Calculated properties

## tetragonal Mn$_5$Fe$_4$Ni (#123)
WC results
volume of the unit cell (10 atoms): 110.3 Å³

## InCo2Nd (Pmma)
r²SCAN results
volume of the unit cell (Z = 2): 154.8 Å³
volume per atom: 19.35 Å³